Simulation summary

According to PBEsol+DMFT, orthorhombic Ti₂Ag₃Al₃ intermetallic (space group Pmmm) has a Sommerfeld coefficient of 18.800 mJ/(mol K²). At the PBEsol+DMFT level, hexagonal W₂TiSe₆ (tungsten titanium selenide) (space group P6̄m2) shows a Sommerfeld coefficient of 1.908 mJ/(mol K²). At the PBEsol+DMFT level, RuCo3CuAl3 (space group P4mm) shows a Sommerfeld coefficient of 84.72 mJ/(mol K²). At the PBEsol+DMFT level, a (001) film of MnSi₂ (manganese silicide) (~15 Å thick, outermost Si replaced by Sn) shows a Sommerfeld coefficient of 13.890 mJ/(mol K²). At the PBEsol+DMFT level, cubic NbMn₂Ga intermetallic (space group Fm3̄m) shows a Sommerfeld coefficient of 62.80 mJ/(mol K²). According to PBEsol+DMFT, orthorhombic Sc₃Fe₂RuSi₃ (scandium iron ruthenium silicide) (space group Amm2) (biaxially strained by -3.6% in the (001) plane, cell otherwise fixed) has a Sommerfeld coefficient of 14.472 mJ/(mol K²). According to PBEsol+DMFT, B2 InRh has a Sommerfeld coefficient of 4.454 mJ/(mol K²). At the PBEsol+DMFT level, the (101) surface plane of tetragonal Hf₄TiZn₅ intermetallic (space group P4/mmm) (9.5 Å thin film) shows a Sommerfeld coefficient of 37.04 mJ/(mol K²). According to PBEsol+DMFT, the (0001) surface plane of hexagonal VIr₃ intermetallic (space group P6₃/mmc) (4.3 Å thin film) has a Sommerfeld coefficient of 17.868 mJ/(mol K²). At the PBEsol+DMFT level, tetragonal PdIr₇Si₄ (palladium iridium silicide) (space group I4̄2m) shows a Sommerfeld coefficient of 20.35 mJ/(mol K²). According to PBEsol+DMFT, tetragonal TiNbCu₄Al₂ intermetallic (space group P4/mmm) (superlattice with 2/2 periodicity) has a Sommerfeld coefficient of 18.056 mJ/(mol K²). At the PBEsol+DMFT level, tetragonal Ti₃Mo₃N₄ (titanium molybdenum nitride) (space group P4mm) shows a Sommerfeld coefficient of 16.44 mJ/(mol K²). According to PBEsol+DMFT, NiPtGe (space group F-43m) (on the lattice of PdPtGe) has a Sommerfeld coefficient of 6.420 mJ/(mol K²). At the PBEsol+DMFT level, tetragonal CuTl₂Cl₂Br₂ (space group I4/mmm) ((110) biaxial strain, ε = -1%) shows a Sommerfeld coefficient of 15.610 mJ/(mol K²). According to PBEsol+DMFT, ZrTa2MoGe2 (space group Fmm2) has a Sommerfeld coefficient of 8.766 mJ/(mol K²). According to PBEsol+DMFT, rhombohedral CaCoNi₂Ga₄ intermetallic (space group R3̄m) has a Sommerfeld coefficient of 13.256 mJ/(mol K²). At the PBEsol+DMFT level, orthorhombic Ta₃W₄Ti intermetallic (space group Pmm2) shows a Sommerfeld coefficient of 17.528 mJ/(mol K²). According to PBEsol+DMFT, VRe2 (space group Fd-3m) (on the lattice of VMn2) has a Sommerfeld coefficient of 12.240 mJ/(mol K²). According to PBEsol+DMFT, γ-MoC ((101̄0) biaxial strain, ε = +1%) has a Sommerfeld coefficient of 1.042 mJ/(mol K²). In the lab, unstrained MoC (phase not stated) shows a Sommerfeld coefficient of 4.4 mJ/(mol K²) (nearly stoichiometric, composition closest to 1:1). At the PBEsol+DMFT level, monoclinic Co₂Nb₃Ge₄ (cobalt niobium germanide) (space group C2/m) (constrained to the Co₂Hf₃Ge₄ lattice) shows a Sommerfeld coefficient of 36.756 mJ/(mol K²). According to PBEsol+DMFT, CrMo3Ru2 (space group R-3m) (-2.4% biaxial strain in the (11-20) plane) has a Sommerfeld coefficient of 8.106 mJ/(mol K²). At the PBEsol+DMFT level, the (001) surface plane of monoclinic NiAu₂Zn₂ intermetallic (space group C2/m) (5.3 Å thin film) shows a Sommerfeld coefficient of 6.115 mJ/(mol K²). According to PBEsol+DMFT, orthorhombic WRuPdSi₃ (tungsten ruthenium palladium silicide) (space group Pmm2) has a Sommerfeld coefficient of 2.694 mJ/(mol K²). At the PBEsol+DMFT level, the (110) surface plane of tetragonal Y₂CoAl intermetallic (space group P4/mmm) (7.2 Å thin film) shows a Sommerfeld coefficient of 19.588 mJ/(mol K²). According to PBEsol+DMFT, tetragonal HfV₂In₄ intermetallic (space group I4/mmm) has a Sommerfeld coefficient of 9.989 mJ/(mol K²). According to PBEsol+DMFT, tetragonal ScV₂Ga₄ intermetallic (space group I4/mmm) (under an applied pressure of 8 GPa) has a Sommerfeld coefficient of 10.381 mJ/(mol K²). According to PBEsol+DMFT, the (110) surface plane of orthorhombic Ru₂Co₃ intermetallic (space group Immm) (8.4 Å thin film) has a Sommerfeld coefficient of 56.50 mJ/(mol K²). At the PBEsol+DMFT level, hexagonal TaNb₂WS₈ (tantalum niobium tungsten sulfide) (space group P6̄m2) shows a Sommerfeld coefficient of 20.38 mJ/(mol K²). At the PBEsol+DMFT level, tetragonal IrNi₄Zn₅ intermetallic (space group P4/mmm) shows a Sommerfeld coefficient of 11.03 mJ/(mol K²). According to PBEsol+DMFT, tetragonal ZrTiZn intermetallic (space group I4mm) has a Sommerfeld coefficient of 9.222 mJ/(mol K²). At the PBEsol+DMFT level, cubic Cr₂P (chromium phosphide) (space group Fm3̄m) shows a Sommerfeld coefficient of 47.70 mJ/(mol K²). At the PBEsol+DMFT level, tetragonal TiNbCoSi₂ (titanium niobium cobalt silicide) (space group I4̄m2) (under an applied pressure of 2.5 GPa) shows a Sommerfeld coefficient of 35.605 mJ/(mol K²).